{"formula": "D022 VAl3", "sg": "I4/mmm", "xc": "AM05", "average volume per atom [A^3/atom]": 14}
{"formula": "IrRu", "sg": "P4/mmm, no. 123", "case": "neutral missing iridium atom (v_Ir), 32-atom host supercell, Ru-rich regime", "xc": "PBE", "energy of formation [eV]": 2.8}
{"formula": "Ni5LaP3", "sg": "Cmcm, no. 63", "xc": "r2SCAN", "crystallographic density D_x [g/cc]": 7.25, "cohesive energy E_c [eV per atom]": 5.01, "electronic density of states at the Fermi level N(E_F) [per eV per atom]": 0.64}
{"formula": "antimony(III) iodide (SbI3)", "sg": "Pnma, no. 62", "expt.": "SbI3 (R-3): cohesive energy = 1.73 eV per atom (heats of formation); SbI3 (trigonal R-3): density = 4.94 g/cm³", "xc": "r2SCAN+rVV10", "crystallographic density D_x [g/cc]": 4.96, "cohesive energy E_c [eV per atom]": 2.11}
{"formula": "InZnNi3S2", "sg": "R-3m, no. 166", "xc": "r2SCAN", "crystallographic density D_x [g/cc]": 6.56, "cohesive energy E_c [eV per atom]": 3.80, "electronic density of states at the Fermi level N(E_F) [per eV per atom]": 0.38}
{"formula": "FeLa2O2S2", "sg": "Pccm, no. 49", "case": "bands: pbesol, kelvin: 600", "xc": "PBEsol+DMFT on the frontier bands at 600 K, paramagnetic", "calculated electronic gap of the paramagnetic phase from dynamical mean-field theory applied to the frontier bands [eV]": 0.0, "screened local moment along a single axis in paramagnetic frontier-band DMFT [μB]": 3.9}
{"formula": "inverse spinel NiFe2O4", "sg": "Imma", "case": "double counting: following, kelvin: 600", "xc": "PBEsol+DMFT at 600 K", "spectral weight on magnetic ions normalised to the total at the poorer edge of the DMFT energy gap, assigned 0 if there is no gap or a broad band sets it [%]": 45}
{"formula": "KCu2S2", "sg": "I4/mmm", "xc": "r2SCAN+rVV10", "crystallographic density D_x [g/cc]": 4.09, "energy relative to the most stable decomposition products [meV/atom]": -22, "cohesive energy E_c [eV per atom]": 3.77, "electronic density of states at the Fermi level N(E_F) [per eV per atom]": 0.58}
{"formula": "WVZrC2", "sg": "R3m, no. 160", "xc": "r2SCAN", "min. optical phonon freq. at Γ (imag. as negative) [cm-1]": 116.2}
{"formula": "copper ditelluride (CuTe2)", "sg": "C2/m, no. 12", "xc": "r2SCAN+rVV10", "average volume per atom [A^3/atom]": 24}
{"formula": "ordered AlSb0.75P0.25", "sg": "P-43m, no. 215", "xc": "PBEsol", "maximum zone-centre vibrational frequency of the computational cell [cm-1]": 362.9, "ΔE_mix vs. F-43m AlP and F-43m AlSb [meV/atom]": 47.25}
{"formula": "LuAuIn", "sg": "P-62m", "xc": "r2SCAN+rVV10", "crystallographic density D_x [g/cc]": 12.56, "energy relative to the most stable decomposition products [meV/atom]": -63, "cohesive energy E_c [eV per atom]": 4.49, "electronic density of states at the Fermi level N(E_F) [per eV per atom]": 0.29}
{"formula": "soda niter (NaNO3)", "xc": "r2SCAN", "magnetic moment per atom [μ_B/atom]": 0.0}
{"formula": "A15 AuTa3", "xc": "PBEsol", "min. optical phonon freq. at Γ (imag. as negative) [cm-1]": 77.72}
{"formula": "ZnMgBaAs2", "sg": "P42/mmc, no. 131", "xc": "HSE06", "calculated smallest valence-to-conduction band separation at the same k-point [eV]": 0.89}
{"formula": "LiPdCuGe", "sg": "F-43m", "xc": "r2SCAN", "r2SCAN logarithmically averaged phonon energy ħω_log [meV]": 8.1, "clean-limit London penetration depth (r2SCAN) [nm]": 33, "clean-limit coherence length (r2SCAN) [nm]": 252, "relative width of the superconducting gap distribution on the Fermi surface (r2SCAN functional) [%]": 33, "λ_ep⟨(ħω)²⟩ with the r²SCAN functional [meV²]": 135}